DFT (r2SCAN) gives GaF$_2$ in C2/c a frequency of the strongest IR mode of 492 cm-1, an intensity of the strongest infrared line of 155 km/mol, a total integrated IR intensity of 916 km/mol and a max. polar LO freq. of 581 cm-1.
HSE06 with spin–orbit coupling predicts that hole carriers in Bi$_6$SeO$_{12}$ in R-3 has a Seebeck coefficient at 900 K and a carrier concentration of 1e+18 cm⁻³ of 772 uV/K, a Seebeck coefficient at 900 K and a carrier concentration of 1e+19 cm⁻³ of 574 uV/K, a Seebeck coefficient at 900 K and a carrier concentration of 1e+20 cm⁻³ of 376 uV/K and a Seebeck coefficient at 900 K and a carrier concentration of 1e+21 cm⁻³ of 182 uV/K.
HISS gives a two-dimensional structure of LiInI$_4$O$_{12}$ a computed largest energy gap near the Fermi level of 5.328 eV and a computed highest occupied to lowest unoccupied eigenvalue gap of 5.328 eV.
PBEsol, for the best-conducting or the mean polarisation gives Sc3SbSe2 in C2/c (wavelength: 633, thickness: 10) (remark: above a zero of ε1 at 1.31 eV that is too damped to count) a lowest plasmon energy (best-conducting or mean polarization) of 17.01 eV.
r²SCAN with HSE06 band edges predicts that the selenium vacancy in Mg$_2$OSe in Pmmn (defect formation energy minimized over growth conditions) has a formation energy in the +2 charge state with the Fermi level at the valence band maximum of -2.47 eV, a formation energy in the +1 charge state with the Fermi level at the valence band maximum of -0.75 eV, a formation energy in the 0 charge state with the Fermi level at the valence band maximum of 1.56 eV, a formation energy in the -1 charge state with the Fermi level at the valence band maximum of 5.12 eV, a formation energy in the -2 charge state with the Fermi level at the valence band maximum of 8.71 eV and a formation energy in the -3 charge state with the Fermi level at the valence band maximum of 13.06 eV.
DFT (r2SCAN) gives BaCa2Pd in Cmcm a mean Bader effective charge Q$_B$ of Ba of 0.83 e, a mean Bader effective charge Q$_B$ of Ca of 0.83 e and a mean Bader effective charge Q$_B$ of Pd of -2.48 e.
r²SCAN+rVV10 predicts that TaNb$_2$S$_2$Se$_4$ in P3m1 has an a-axis lattice constant of 3.448 Å, a cell parameter along the c axis of 18.58 Å, a density of 6.482 g/cm^3 and an average nearest-neighbor distance ⟨d$_{NN}$⟩ of 2.544 Å.
DFT (r2SCAN) gives PNO in I2$_1$2$_1$2$_1$ a reciprocal of the direction-averaged inverse hole effective mass of 2.036 m_e, a Hill shear modulus of 59.39 GPa, a Young's modulus (Voigt–Reuss–Hill average) of 132.6 GPa, a Poisson's ratio from the Hill-averaged bulk and shear moduli of 0.116 and a longitudinal sound velocity v$_l$ (polycrystalline) of 7.096 km/s.
DFT (r2SCAN) gives MgTe$_2$O$_5$ in Pbcn (T/K = 600) a frequency ω at which the normalized cumulative κ$_L$ of 100 nm grains reaches 50% of 50 cm-1 and a frequency ω at which the normalized cumulative κ$_L$ of 100 nm grains reaches 90% of 265 cm-1.
DFT (r2SCAN) predicts that SmPu$_2$O$_6$ in P-3m1 (remark: 4f levels left out) has a net non-4f magnetic moment of 7 μB per formula unit, a magnetization μ₀M without 4f moments of 0.69 T and a Fermi-level spin polarization in percent (4f moments excluded) of 100.
HISS gives a (110) slab of Ag$_7$In$_3$ in C2/m (slab thickness = 8.1 Å) a work function φ of 4.2 eV.
r²SCAN+rVV10 predicts that PbWSSe$_3$ in Pm has a ⟨d$_{NN}$⟩ (Pb site, 6-fold coordination) of 2.905 Å.